Compound	Space group	Method	E(VB) − E(VB−1) [eV]
Nb4Rh5As5	I-4	DFT-r2SCAN	0.01
RbScSnBr6	P312	r2SCAN+rVV10	1.09
C14H12N2O4	P-1	r2SCAN+rVV10	0.00
beta-Li2SnO3	-	DFT-r2SCAN	0.00
Rb4SiO4	P-1	DFT-r2SCAN	0.00
CsTlGa2Cl8	R-3	r2SCAN+rVV10	0.44
Sr3TaN3	P63/m	DFT-r2SCAN	0.00
Rb2MgZnCl6	R-3m	r2SCAN+rVV10	0.03